Calculated properties

r²SCAN+rVV10, against HSE06's band edges predicts that a Zn_i center in Sn(SCN)F in Pnma has a defect's donor level, below the conduction-band bottom of 1.73 eV and a defect's deepest level, from the nearer band edge of 1.73 eV. r²SCAN+rVV10, against HSE06's band edges gives interstitial Mg in Ag3InGa2Se6 in I-4 a defect's donor level, below the conduction-band bottom of 0.16 eV and a defect's deepest level, from the nearer band edge of 0.16 eV. r²SCAN+rVV10, against HSE06's band edges gives a Sb_Te center in dialuminum tritelluride in Cc a defect's donor level, below the conduction-band bottom of 1.62 eV, a defect's acceptor level, above the valence-band top of 1.22 eV, a defect's deepest level, from the nearer band edge of 0.86 eV, a peak energy of the acceptor's emission of 1.00 eV and a defect's classical barrier to capture of 1.13 eV. r²SCAN, against HSE06's band edges gives a S_i center in YGG in Ia-3d a defect's donor level, below the conduction-band bottom of 2.91 eV, a defect's acceptor level, above the valence-band top of 4.13 eV and a defect's deepest level, from the nearer band edge of 2.44 eV.